Task: estimate the LDA result for InBr [Fm-3m].
Answer: cell volume V (Z = 4) 257.6 Å³

Task: estimate the r2SCAN+SOC result for WRu3 [Pmmn].
Answer: unit cell volume 112.5 Å³ and number of atoms in the cell 8

Q: What does r2SCAN give for KNaCu2S2 [Cm]?
A: The cell volume V (24 atoms) is 475.7 Å³.

Q: What does vdW-DF3-opt1 give for VP4 [C2/m]?
A: The unit cell volume (Z = 2) is 154.6 Å³.

Q: What does MS2 give for hcp Li?
A: The conventional cell volume is 39.97 Å³ and the number of atoms in the cell is 2.

Q: What does r2SCAN give for W2As3 [C2/m]?
A: The volume of the conventional unit cell (20 atoms) is 349.6 Å³.

Q: What does r2SCAN give for Y4AuGa12 [Im-3m]?
A: The unit cell volume (Z = 2) is 641.9 Å³ and the volume per atom is 18.88 Å³.

Task: estimate the r2SCAN result for Ba24CoSn7O40 [I-4].
Answer: cell volume 2724 Å³ and number of formula units Z 2

Task: estimate the r2SCAN result for Mg2CdAs2 [P3m1].
Answer: conventional cell volume 108.6 Å³ and number of atoms in the cell 5

Task: estimate the PBE result for AgBiI4 [Imma].
Answer: volume of the unit cell 1018 Å³, number of formula units Z 4 and volume per atom 42.42 Å³

Q: What does PBE give for GaAlO3 [R3]?
A: The unit-cell volume (hexagonal axes) is 564.9 Å³ and the number of formula units Z is 12.

Q: What does MACE-MPA-0 (machine-learned potential) give for CaZn2GaAl [F222]?
A: The unit cell volume is 386.6 Å³ and the number of atoms in the cell is 20.

Q: What does PBE+U give for Rb3HoV2O8 [P-3m1]?
A: The conventional cell volume is 255.6 Å³, the number of atoms in the cell is 14 and the volume per atom is 18.26 Å³.

Task: estimate the r2SCAN result for Nd2Tb4O8(O2) [C2/m].
Answer: unit cell volume 448.3 Å³ and number of atoms in the cell 32

Q: What does r2SCAN give for LiTiAl6 [Fm-3m]?
A: The volume of the unit cell (32 atoms) is 499.2 Å³.

Q: What does PET-MAD-S 1.6 (machine-learned potential) give for δ-HAlO2 [Pmn2_1]?
A: The cell volume is 56.53 Å³, the number of atoms in the cell is 8 and the volume per atom is 7.067 Å³.

Q: What does r2SCAN give for Hf2WRu3Si3 [Amm2]?
A: The unit cell volume is 268.8 Å³ and the number of formula units Z is 2.

Q: What does r2SCAN give for IrPd4Al5 [P4/mmm]?
A: The conventional cell volume is 140.3 Å³, the number of formula units Z is 1 and the volume per atom is 14.03 Å³.

Q: What does SevenNet-0 (machine-learned potential) give for MnCoAs4 [P2/m]?
A: The unit cell volume (Z = 1) is 94.19 Å³.

Task: estimate the PET-MAD-S 1.6 (machine-learned potential) result for K2LaAgI6 [P-3m1].
Answer: unit cell volume (Z = 1) 438.1 Å³ and volume per atom 43.81 Å³

Task: estimate the rev-vdW-DF2 result for MoTe4Br [P-1].
Answer: volume of the conventional unit cell 363.0 Å³ and number of formula units Z 2

Task: estimate the r2SCAN+rVV10 result for Y2CF2 [R-3m].
Answer: cell volume V (hexagonal axes) 235.1 Å³ and number of formula units Z 3

Task: estimate the RPBE result for L10 AgAu.
Answer: volume of the conventional unit cell 37.74 Å³ and number of atoms in the cell 2

Q: What does PET-OMat-S (machine-learned potential) give for Pd3Se2 [R32]?
A: The cell volume V (hexagonal axes, Z = 3) is 290.5 Å³ and the volume per atom is 19.36 Å³.

Task: estimate the PET-OMat-S (machine-learned potential) result for In2Al5Ga3Sb10 [Pm].
Answer: cell volume (20 atoms) 627.8 Å³ and volume per atom 31.39 Å³

Task: estimate the HSE03 result for Ti2VRuN4 [P-6m2].
Answer: volume of the unit cell (8 atoms) 74.26 Å³ and volume per atom 9.282 Å³

Q: What does r2SCAN give for ordered BaIn2.5Al1.5 [P-4m2]?
A: The unit cell volume (10 atoms) is 275.1 Å³ and the volume per atom is 27.51 Å³.

Task: estimate the PBEsol+D3(BJ) result for In2AlAsSb2 [P3m1].
Answer: conventional cell volume 176.3 Å³, number of formula units Z 1 and volume per atom 29.38 Å³

Task: estimate the BEEF-vdW result for TiV2CN2 [P3m1].
Answer: cell volume V 55.88 Å³ and number of atoms in the cell 6

Task: estimate the PET-MAD-S 1.6+D3(BJ) (machine-learned potential) result for Sb4Se3SI4 [Pm].
Answer: volume of the unit cell (12 atoms) 377.6 Å³

Q: What does PET-MAD-S 1.6 (machine-learned potential) give for Sc6In2N [Fm-3m]?
A: The unit cell volume is 726.7 Å³, the number of atoms in the cell is 36 and the volume per atom is 20.19 Å³.

Q: What does PBEsol give for α-MoB2 [P6/mmm]?
A: The volume of the unit cell is 25.87 Å³ and the number of formula units Z is 1.